Computed values

Formula  Space group  Functional  Result
tetragonal LuPt2Si2  P4/nmm, #129  r2SCAN meta-GGA  volume of the unit cell 167.4 Å³; number of atoms in the cell 10
monoclinic SrAl2O4  P21, #4  r2SCANh  cell volume (Z = 4) 381.1 Å³
monoclinic FeCo8  C2/m, #12  EAM (force field)  cell volume (18 atoms) 201.5 Å³
triclinic V4HCl  P-1, #2  DFT (PBE)  cell volume 72.34 Å³; number of formula units Z 1
Cs2LiCu3F12  R-3m  HSE06 hybrid DFT  unit-cell volume (hexagonal axes) 794.3 Å³; number of atoms in the cell 54
tetragonal NbRu3  I4/mmm, #139  DFT (PBEsol)  unit-cell volume 114.5 Å³; number of atoms in the cell 8; volume per atom 14.31 Å³
hollandite TiO2  -  r2SCAN meta-GGA  unit cell volume (Z = 8) 307.7 Å³
Ti3MgC  Pm-3m  GAM  volume of the unit cell 76.39 Å³; number of atoms in the cell 5
KLaHf2O6  P4/mmm  MACE-MPA-0+D3(BJ) (machine-learned potential)  unit cell volume (Z = 1) 138.0 Å³
cubic TaFe4Zn  F-43m, #216  r2SCAN meta-GGA  cell volume (24 atoms) 305.3 Å³
GaUBr5  C2/c  r2SCAN+U  volume of the conventional unit cell (28 atoms) 1083 Å³; volume per atom 38.67 Å³
triclinic Mg6Se2TeS3  P1, #1  DFT (PBEsol)  unit-cell volume 303.6 Å³; number of atoms in the cell 12
orthorhombic BaSi2Se5  Pnma, #62  r2SCAN+rVV10  volume of the unit cell (Z = 4) 843.8 Å³
tetragonal MnNi6Cd  P4/mmm, #123  DFT (PBEsol)  volume of the unit cell (Z = 1) 92.64 Å³
Au2AgInSb  P3m1  r2SCAN+SOC  conventional cell volume (5 atoms) 111.9 Å³
monoclinic TaNb2W3  P2/m, #10  PET-MAD-S 1.6 (machine-learned potential)  cell volume 101.4 Å³; number of atoms in the cell 6; volume per atom 16.89 Å³